DFT results

crystal; symmetry; method; result
Li₂PaWO₆; P1̄; r2SCAN meta-GGA; "rms displacement along one axis at 298 K (Li) 0.121 Å; rms displacement along one axis at 298 K (Pa) 0.064 Å; rms displacement along one axis at 298 K (W) 0.060 Å; rms displacement along one axis at 298 K (O) 0.092 Å"
CuAl; Pnma; r2SCAN meta-GGA; "rms displacement along one axis at 298 K (Cu) 0.088 Å; rms displacement along one axis at 298 K (Al) 0.087 Å"
BaMg₂BiSb; P3m1; r2SCAN+rVV10; "rms displacement along one axis at 298 K (Ba) 0.106 Å; rms displacement along one axis at 298 K (Mg) 0.114 Å; rms displacement along one axis at 298 K (Bi) 0.102 Å; rms displacement along one axis at 298 K (Sb) 0.099 Å"
ScFeSi; Pnma; r2SCAN meta-GGA; "rms displacement along one axis at 298 K (Sc) 0.072 Å; rms displacement along one axis at 298 K (Fe) 0.073 Å; rms displacement along one axis at 298 K (Si) 0.074 Å"